- Cu₃GaZn₂ in P4/mmm: r2SCAN meta-GGA formation energy from the elements -0.1 eV atom⁻¹
- GaTaO4 in C2/m, holes: HSE06 + spin-orbit coupling (remark: The holes are so heavy that they may hop rather than move in bands, which the calculation assumes) thermoelectric power (TEP) at 600 K with doping of 1e+18 per cubic centimetre 856 μV/K, thermoelectric power (TEP) at 600 K with doping of 1e+19 per cubic centimetre 658 μV/K, thermoelectric power (TEP) at 600 K with doping of 1e+20 per cubic centimetre 459 μV/K, thermoelectric power (TEP) at 600 K with doping of 1e+21 per cubic centimetre 260 μV/K
- PtSe₆SnTi in P312: DFT-LDA (remark: doubtful: it relaxed to a cell whose proportions differ from the given one's by over 8%) volume per atom 22 Å^3/atom
- FeOPdTe in P4/nmm: r2SCAN meta-GGA avg. on-site spring constant k of Fe 149 N/m, avg. on-site spring constant k of Pd 95 N/m, avg. on-site spring constant k of O 140 N/m, avg. on-site spring constant k of Te 88 N/m